| Crystal | Space group | Method | Result |
|---|---|---|---|
| Ca12Zn6Al | Im-3 | r2SCAN meta-GGA | mean Bader basin volume (Ca) 18.8 Å³; mean Bader basin volume (Zn) 45.3 Å³; mean Bader basin volume (Al) 71.2 Å³ |
| Al₅NiY | P4/mmm, no. 123 | r2SCAN meta-GGA | mean Bader basin volume (Y) 15.2 Å³; mean Bader basin volume (Ni) 28.7 Å³; mean Bader basin volume (Al) 15.2 Å³ |
| WV₂Ti | P4/mmm, no. 123 | r2SCAN meta-GGA | mean Bader basin volume (Ti) 11.2 Å³; mean Bader basin volume (V) 12.9 Å³; mean Bader basin volume (W) 22.5 Å³ |
| Al₄ZnSr₂Si₃ | P-4m2, no. 115 | r2SCAN meta-GGA | mean Bader basin volume (Sr) 19.0 Å³; mean Bader basin volume (Zn) 23.2 Å³; mean Bader basin volume (Al) 11.7 Å³; mean Bader basin volume (Si) 32.6 Å³ |
| Ga₂Au₃La₂ | Cmcm, no. 63 | r2SCAN meta-GGA | mean Bader basin volume (La) 22.2 Å³; mean Bader basin volume (Au) 26.9 Å³; mean Bader basin volume (Ga) 16.9 Å³ |
| C₂H₁₆B₉N | P2₁, no. 4 | r2SCAN+rVV10 | mean Bader basin volume (C) 10.1 Å³; mean Bader basin volume (H) 9.2 Å³; mean Bader basin volume (B) 5.7 Å³; mean Bader basin volume (N) 18.2 Å³ |
| VAlKF₆ | Imma, no. 74 | r2SCAN+U | mean Bader basin volume (K) 23.1 Å³; mean Bader basin volume (Al) 2.9 Å³; mean Bader basin volume (V) 10.5 Å³; mean Bader basin volume (F) 14.7 Å³ |
| In₃AsP₂ | Cc, no. 9 | r2SCAN+rVV10 | mean Bader basin volume (In) 22.0 Å³; mean Bader basin volume (As) 32.2 Å³; mean Bader basin volume (P) 29.8 Å³ |
| C₉H₂₀ClO₃PV | P-1, no. 2 | r2SCAN+rVV10 | mean Bader basin volume (V) 8.4 Å³; mean Bader basin volume (H) 6.3 Å³; mean Bader basin volume (C) 9.2 Å³; mean Bader basin volume (P) 5.7 Å³; mean Bader basin volume (O) 16.1 Å³; mean Bader basin volume (Cl) 34.1 Å³ |
| C₈H₁₂FeK₂N₁₂ | R-3, no. 148 | r2SCAN+rVV10 | mean Bader basin volume (K) 21.2 Å³; mean Bader basin volume (Fe) 7.8 Å³; mean Bader basin volume (C) 8.4 Å³; mean Bader basin volume (N) 20.7 Å³; mean Bader basin volume (H) 2.9 Å³ |
| TiNiCa₂O₆ | R-3, no. 148 | r2SCAN+U | mean Bader basin volume (Ca) 11.1 Å³; mean Bader basin volume (Ni) 6.5 Å³; mean Bader basin volume (Ti) 6.6 Å³; mean Bader basin volume (O) 11.6 Å³ |
| C24H22Cl2N4O6 | P-1 | r2SCAN+rVV10 | mean Bader basin volume (C) 9.1 Å³; mean Bader basin volume (H) 5.5 Å³; mean Bader basin volume (O) 14.9 Å³; mean Bader basin volume (N) 13.0 Å³; mean Bader basin volume (Cl) 28.7 Å³ |
| Pt₂KRbO₄ | Amm2, no. 38 | r2SCAN meta-GGA | mean Bader basin volume (Rb) 26.3 Å³; mean Bader basin volume (K) 21.3 Å³; mean Bader basin volume (Pt) 24.2 Å³; mean Bader basin volume (O) 15.7 Å³ |
| Ba3TaNb4O15 | P4/mbm | r2SCAN meta-GGA | mean Bader basin volume (Ba) 22.5 Å³; mean Bader basin volume (Ta) 9.0 Å³; mean Bader basin volume (Nb) 9.2 Å³; mean Bader basin volume (O) 13.7 Å³ |
| CuYSrSi₃ | Fmmm, no. 69 | r2SCAN meta-GGA | mean Bader basin volume (Sr) 17.8 Å³; mean Bader basin volume (Y) 16.8 Å³; mean Bader basin volume (Cu) 18.9 Å³; mean Bader basin volume (Si) 23.0 Å³ |
| AuSc₄C₂As | P-6m2, no. 187 | r2SCAN meta-GGA | mean Bader basin volume (Sc) 10.2 Å³; mean Bader basin volume (Au) 28.3 Å³; mean Bader basin volume (C) 18.3 Å³; mean Bader basin volume (As) 26.7 Å³ |